Calculated properties

Calculations on K2NaUTe4 in P2/m with r²SCAN+rVV10 yield a unit cell volume of 285.5 Å³ and a number of formula units Z of 1.
With r²SCAN, we obtain for Ga2IrO6 in P312 a unit cell volume (9 atoms) of 91.26 Å³ and a volume per atom of 10.14 Å³.
Calculations on Zn₂Rh₃Sr in P6/mmm with r²SCAN yield a unit cell volume of 104.3 Å³ and a number of atoms in the cell of 6.
With SevenNet-0 (machine-learned potential), we obtain for Sn3SiGe5C9 in P31m a unit cell volume (Z = 1) of 242.5 Å³.
Calculations on InAl₃GaSb₅ in Cm with GGA-PBEsol yield a unit cell volume (20 atoms) of 603.1 Å³ and a volume per atom of 30.16 Å³.
Calculations on K3NaAu2As2 in Pm with SevenNet-l3i5 (machine-learned potential) yield a unit cell volume of 232.8 Å³ and a number of formula units Z of 1.
Calculations on MgCuO2 in R3m with r²SCAN yield a unit cell volume (hexagonal axes, Z = 3) of 138.3 Å³.
Calculations on Sn₂AuInAg₂ in P4̄m2 with BLYP yield a unit cell volume of 160.0 Å³, a number of atoms in the cell of 6 and a volume per atom of 26.66 Å³.
Calculations on Zn₂TiTa₃Si₂ in Fmm2 with GGA-PBEsol yield a unit cell volume of 482.6 Å³ and a number of formula units Z of 4.
Calculations on SiO2 in P6222 with PBE+D3 yield a unit cell volume of 124.8 Å³ and a number of formula units Z of 3.
With r²SCAN, we obtain for Na₃ScB₂O₆ in Pnnm a unit cell volume of 280.3 Å³ and a number of atoms in the cell of 24.
With r²SCAN, we obtain for W₂Ta in P3̄m1 a unit cell volume of 49.38 Å³, a number of formula units Z of 1 and a volume per atom of 16.46 Å³.
Calculations on Zr₃SnPb₂O₉ in Cmmm with r²SCAN yield a unit cell volume (Z = 2) of 431.7 Å³.
Calculations on LaZr2N3 in I4/mmm with r²SCAN+SOC yield a unit cell volume of 169.9 Å³ and a number of formula units Z of 2.
Calculations on face-centered cubic rhenium with DFT-LDA yield a unit cell volume (4 atoms) of 57.59 Å³.
Calculations on defect chalcopyrite Al₂HgTe₄ with GGA-PBEsol yield a unit cell volume of 443.5 Å³ and a number of formula units Z of 2.
Calculations on SiH₃I in Pmn2₁ with r²SCAN+D3(BJ) yield a unit cell volume of 198.3 Å³ and a number of formula units Z of 2.
Calculations on Ga3AlP3Sb in Pmm2 with GFN1-xTB (tight binding) yield a unit cell volume of 187.1 Å³ and a number of atoms in the cell of 8.
Calculations on Mo₃Ti₂Nb₄ in P3̄m1 with GGA-PBEsol yield a unit cell volume of 146.8 Å³ and a number of atoms in the cell of 9.
With GFN1-xTB (tight binding), we obtain for WSSe in P6̄m2 a unit cell volume (6 atoms) of 107.1 Å³.
Calculations on Pb3SnSSe3 in Cm with PET-MAD-S 1.6 (machine-learned potential) yield a unit cell volume (16 atoms) of 454.6 Å³.
Calculations on Ho2Rh3Ge in R-3m with r²SCAN yield a unit cell volume (hexagonal axes, 18 atoms) of 312.5 Å³.
Calculations on CdZn₂Se₃ in I2₁2₁2₁ with optPBE-vdW yield a unit cell volume of 559.7 Å³ and a number of atoms in the cell of 24.
Calculations on TiO₅Se in C2/c with r²SCAN yield a unit cell volume (Z = 8) of 737.0 Å³.
With DFT-LDA, we obtain for Li₁₂Cl₉I₂Br in C2/m a unit cell volume of 838.3 Å³, a number of atoms in the cell of 48 and a volume per atom of 17.47 Å³.
With r²SCAN, we obtain for OsRuSi₄ in Cmce a unit cell volume of 673.9 Å³, a number of atoms in the cell of 48 and a volume per atom of 14.04 Å³.
With PET-OMAD-S (machine-learned potential), we obtain for GeSi₂ in Cm a unit cell volume (24 atoms) of 499.6 Å³.
Calculations on CoCs₂O₃ in C2/m with r²SCAN+rVV10 yield a unit cell volume of 508.6 Å³ and a number of atoms in the cell of 24.
Calculations on GaIn₃As₂Sb₂ in Fmm2 with PET-MAD-S 1.6 (machine-learned potential) yield a unit cell volume of 960.6 Å³ and a number of formula units Z of 4.
Calculations on ZnKP in P6₃/mmc with LAK yield a unit cell volume (Z = 2) of 147.6 Å³.
With r²SCAN+rVV10, we obtain for TlRb₂NaCl₆ in R3̄ a unit cell volume (hexagonal axes) of 852.7 Å³ and a number of atoms in the cell of 30.
Calculations on C₂H₆MnO₆P₂ in P1̄ with r²SCAN+rVV10 yield a unit cell volume (34 atoms) of 319.6 Å³.